Calculated properties

When MoRu5 [Cmmm, #65] is calculated with vdW-DF2, the cell volume V (12 atoms) is 182.5 Å³ and the volume per atom is 15.21 Å³.